Computed values

PBEsol predicts that cinnabar CdTe in P3₁21, No. 152 has a unit cell volume of 181.8 Å³ and a number of atoms in the cell of 6.

r2SCAN predicts that Fe5 H2 O8 in Imm2, No. 44 has a unit cell volume (Z = 2) of 297.6 Å³ and a volume per atom of 9.920 Å³.

r2SCAN gives As2 Ba1 Ni1 in Cmcm, No. 63 a unit cell volume of 346.2 Å³, a number of atoms in the cell of 16 and a volume per atom of 21.64 Å³.

r2SCAN+rVV10 predicts that TaCo2As3 in P63/mmc has a unit cell volume of 175.9 Å³ and a number of formula units Z of 2.

PBEsol gives Ba1 Ca1 Ge2 H4 O8 in I4̄, No. 82 a unit cell volume of 364.2 Å³, a number of atoms in the cell of 32 and a volume per atom of 11.38 Å³.

r2SCAN+rVV10 gives Cd1 Cs1 I3 in Pnma, No. 62 a unit cell volume of 818.8 Å³ and a number of formula units Z of 4.

MACE-MPA-0 (machine-learned potential) gives K2 Se4 Ta1 Tl1 in I4̄2m, No. 121 a unit cell volume of 522.8 Å³ and a number of atoms in the cell of 16.

r2SCAN+U gives F1 Ga1 O4 V2 in C2/m, No. 12 a unit cell volume (Z = 4) of 374.7 Å³.